Computed values

When C at the N position next to Al at the Si position (C_N–Al_Si) in Si2N2O (disilicon dinitride oxide) (Cmc2_1) is calculated with hybrid DFT (HSE06), the E_b for Fermi level in the middle of the gap (positive if bound) is -0.97 eV, the E_b for Fermi level at the conduction band minimum (positive if bound) is -1.49 eV and the E_b for neutral pair from neutral constituents (positive if bound) is 0.11 eV.